Formula; Symmetry; System; Method; Remark; Result
rock-salt TiN; Fm-3m; -; hybrid DFT (HSE06); -; "density of states within about 0.2 eV of the Fermi level 0.329 states/eV per atom; mean Fermi velocity 9.116 10⁵ m/s"
Ti2AgAl3; Cmmm; +0.75% isotropic strain within the (010) plane; DFT (PBEsol); -; "density of states within about 0.2 eV of the Fermi level 0.503 states/eV per atom; energy relative to the unstrained cell 1.170 meV/atom; mean in-plane stress, positive in tension 1.526 GPa"
TaRh; P4/mmm; -; BEEF-vdW; -; "density of states within about 0.2 eV of the Fermi level 0.779 states/eV per atom; mean Fermi velocity 6.069 10⁵ m/s; shear modulus (Hill average) 84.41 GPa; Young's modulus (Hill average) 225.9 GPa; elastic constant C11 380.7 GPa; elastic constant C12 137.1 GPa"
Mo4ZnSiC2; P-6m2; using the Mo4ZnGaC2 cell parameters; DFT (r2SCAN); doubtful: the average over energy may be far from the value at the Fermi level itself, and can even change the other way; density of states within about 0.2 eV of the Fermi level 0.463 states/eV per atom
LaNiZnGe2; I-4m2; using the LaPdZnGe2 cell parameters; HISS+SOC; -; density of states within about 0.2 eV of the Fermi level 0.210 states/eV per atom
CaTcF6; R-3; -3% isotropic strain within the (0001) plane; DFT-LDA; doubtful: the average over energy may be far from the value at the Fermi level itself, and can even change the other way; density of states within about 0.2 eV of the Fermi level 1.846 states/eV per atom
TiAl2; P6422; -; optB86b-vdW; -; density of states within about 0.2 eV of the Fermi level 1.276 states/eV per atom
Ti4TaN4; I4/m; (100) slab, 10.0 Å thin film; WC; -; density of states within about 0.2 eV of the Fermi level 0.531 states/eV per atom